BEEF-vdW, on RPBE's structures run on potassium iridium germanide (KIrGe) (P4/nmm), (0 0 1) facet, slab: large (remark: relaxed again to a c axis 28% longer than its try's) finished: CO adsorption energy (BEEF-vdW) = -0.37 eV